Computed values

Cs2PbGe (I-42d) by DFT-r2SCAN => density 5.16 g cm⁻³, formation energy with respect to competing phases 18 meV atom⁻¹, E_coh 2.36 eV per atom
intermetallic LuTaRu2 (#225) by DFT-r2SCAN => density 13.89 g cm⁻³, formation energy with respect to competing phases 44 meV atom⁻¹, E_coh 6.76 eV per atom, density of states at the Fermi energy 0.11 per eV per atom
intermetallic CaMgPt6 (#225) by DFT-r2SCAN => density 16.03 g cm⁻³, formation energy with respect to competing phases 116 meV atom⁻¹, E_coh 5.34 eV per atom, density of states at the Fermi energy 0.98 per eV per atom
dialuminum tritelluride (Al2Te3) (#9) by r2SCAN+rVV10 => density 4.57 g cm⁻³, formation energy with respect to competing phases -19 meV atom⁻¹, E_coh 3.53 eV per atom [measured: Al2Te3 (disordered-vacancy wurtzite type, P63mc): density = 4.54 g/cm³; Al2Te3 (phase not stated): cohesive energy = 3.36 eV per atom (heats of formation)]
TlBa2Sr2V3O12 (I41/acd) by DFT-r2SCAN => density 5.03 g cm⁻³, formation energy with respect to competing phases 53 meV atom⁻¹, E_coh 5.79 eV per atom
amorphous (In2O3)0.786(ZnO)0.214 by r2SCAN+rVV10 (remark: a learned potential made the glass) => density 6.82 g cm⁻³
LaPdGe2 (Cmcm) by DFT-r2SCAN => density 7.66 g cm⁻³, formation energy with respect to competing phases -5 meV atom⁻¹, E_coh 4.83 eV per atom, density of states at the Fermi energy 0.34 per eV per atom
calcium chromium niobium oxide (Ca2CrNbO6) (#14) by DFT-r2SCAN => density 4.66 g cm⁻³, formation energy with respect to competing phases -27 meV atom⁻¹, E_coh 6.19 eV per atom
Ga3P4 (P3) by r2SCAN+rVV10 => density 3.99 g cm⁻³, formation energy with respect to competing phases 48 meV atom⁻¹, E_coh 3.72 eV per atom
Ca2CuNi2V3O12 (C2/c) by r2SCAN+U => density 4.27 g cm⁻³, formation energy with respect to competing phases 17 meV atom⁻¹
tantalum niobium telluride (Ta2NbTe6) (#12) by r2SCAN+rVV10 => density 8.42 g cm⁻³, formation energy with respect to competing phases -5 meV atom⁻¹, E_coh 4.75 eV per atom, density of states at the Fermi energy 0.36 per eV per atom
amorphous Si71Zn29 oxide by r2SCAN+rVV10 (remark: a learned potential made the glass) => density 2.865 g cm⁻³, tensile modulus 63.618 GPa, mean number of nearest neighbours around a cation 3.964, mean bond length ⟨d⟩ 1.721 Å, energy of formation -2.629 eV per atom
amorphous As26Te28Se46 by r2SCAN+rVV10 (remark: a learned potential made the glass) => density 4.86 g cm⁻³
strontium tin molybdenum oxide (Sr3Sn2MoO9) (#12) by r2SCAN+U => density 6.17 g cm⁻³
intermetallic HfAl2 (#227) by DFT-r2SCAN => density 7.52 g cm⁻³, formation energy with respect to competing phases -47 meV atom⁻¹, E_coh 5.02 eV per atom, density of states at the Fermi energy 0.23 per eV per atom [measured: HfAl2 (P63/mmc): density = 7.532 g/cm³ (X-ray)]
indium tin antimonide (InSn3Sb) (#74) by r2SCAN+rVV10 => density 5.59 g cm⁻³, formation energy with respect to competing phases 72 meV atom⁻¹, E_coh 3.18 eV per atom, density of states at the Fermi energy 0.12 per eV per atom
intermetallic Co8NiPd (#156) by DFT-PBEsol => density 9.726 g cm⁻³, mean distance to the closest neighbouring atom 2.423 Å, a 2.502 Å, c 20.05 Å, average Pd-site bond length (12 nearest neighbors) 2.570 Å
intermetallic Zr4Os (#87) by DFT-r2SCAN => density 8.84 g cm⁻³, formation energy with respect to competing phases 6 meV atom⁻¹, E_coh 6.40 eV per atom, density of states at the Fermi energy 1.07 per eV per atom
Sn3WO6 (P63) by r2SCAN+rVV10 => density 6.13 g cm⁻³, formation energy with respect to competing phases 93 meV atom⁻¹, E_coh 5.33 eV per atom
titanium telluride (Ti3Te) (#223) by r2SCAN+rVV10 => density 6.51 g cm⁻³, E_coh 4.69 eV per atom, density of states at the Fermi energy 1.193 per eV per atom
copper tantalum molybdenum oxide (CuTaMoO6) (#18), no spin by DFT-r2SCAN => density 6.76 g cm⁻³, E_coh 5.99 eV per atom
Ca5MgTeS5 (#8) by DFT-r2SCAN => density 2.984 g cm⁻³, mean distance to the closest neighbouring atom 2.758 Å, a 7.028 Å, b lattice parameter 12.24 Å, c 7.007 Å, conventional unit-cell parameter β 108.8 °
ZrSeS2 (P21/m) by optB86b-vdW => density 4.39 g cm⁻³, formation energy with respect to competing phases 59 meV atom⁻¹
Zn2InGa3O8 (R-3m) by DFT-r2SCAN => density 6.339 g cm⁻³, mean distance to the closest neighbouring atom 1.999 Å, a 5.946 Å, c 14.96 Å, average Ga-site bond length (6 nearest neighbors) 2.005 Å
CrB-type scandium monosilicide by DFT-r2SCAN => density 3.35 g cm⁻³, formation energy with respect to competing phases -78 meV atom⁻¹, E_coh 5.22 eV per atom, density of states at the Fermi energy 0.49 per eV per atom [measured: density = 3.363 g/cm³ (X-ray)]
intermetallic Ti6ZnAl (#187) by DFT-r2SCAN => density 4.79 g cm⁻³, formation energy with respect to competing phases 20 meV atom⁻¹, E_coh 4.34 eV per atom, density of states at the Fermi energy 0.75 per eV per atom
SnMoN2 (Pmn21) by r2SCAN+rVV10 => density 7.32 g cm⁻³, formation energy with respect to competing phases 104 meV atom⁻¹, E_coh 5.03 eV per atom, density of states at the Fermi energy 0.23 per eV per atom
indium niobium oxide (In2NbO5) (#7) by DFT-r2SCAN => density 6.11 g cm⁻³, formation energy with respect to competing phases 40 meV atom⁻¹, E_coh 5.41 eV per atom
intermetallic Ca3Zn3Ga8 (#71) by DFT-r2SCAN => density 5.51 g cm⁻³, formation energy with respect to competing phases 46 meV atom⁻¹, E_coh 2.79 eV per atom, density of states at the Fermi energy 0.26 per eV per atom
manganese cobalt iridium silicide (MnCoIrSi) (#216) by DFT-r2SCAN => density 11.23 g cm⁻³, formation energy with respect to competing phases -11 meV atom⁻¹, E_coh 5.50 eV per atom, density of states at the Fermi energy 0.22 per eV per atom
lanthanum nickel phosphide (LaNi4P3) (#123) by DFT-r2SCAN => density 6.64 g cm⁻³, formation energy with respect to competing phases 57 meV atom⁻¹, E_coh 4.91 eV per atom, density of states at the Fermi energy 0.79 per eV per atom
Hf2OsPdP2 (P-4m2) by DFT-r2SCAN => density 11.12 g cm⁻³, mean distance to the closest neighbouring atom 2.547 Å, a 4.212 Å, c 6.026 Å, average Os-site bond length (8 nearest neighbors) 2.565 Å